Simulation summary

- CuTa2Se6 (C2/m): r²SCAN+rVV10 mean imaginary part of the interband dielectric function from 800 to 2500 nm 10
- non-crystalline 64.6HfO2-11.6Al2O3-10.4Nb2O5-13.4ZrO2 (mol%): r²SCAN+rVV10 (remark: a learned potential made the glass; this method failed its lab check; its conductivities tend to be low) Allen-Feldman thermal conductivity at 300 K 0.857 W/(m K), heat diffusivity at 300 K 0.343 mm²/s
- Ti2RhAu (P4/mmm): DFT-r2SCAN shortest Ti–Rh bond length 2.68 Å, shortest Ti–Au bond length 2.87 Å
- Cu2AgAu6 (C2/m, No. 12): DFT-r2SCAN shortest Ag–Au bond length 2.79 Å, shortest Cu–Au bond length 2.79 Å, smallest gold–gold separation d_min 2.82 Å